Simulation summary

RbAgTiBr6 (space group P312, No. 149) by r2SCAN+rVV10 → conventional cell volume (Z = 1) 304.8 Å³